First-principles data

| Compound | Space group | System | Method | Remark | Average electron effective mass [mₑ] |
|---|---|---|---|---|---|
| Rb₃AlH₆ | Fm3̄m | - | DFT (r2SCAN) | - | 0.40 |
| C4H9N7 | P21/m | at 4 GPa | HSEsol | doubtful | 2.70 |
| C₄H₆ClN₃O₄ | P2₁/c | - | r²SCAN+rVV10 | - | 4.00 |
| NaAsBr₄ | C2/c | - | r²SCAN+rVV10 | - | 1.40 |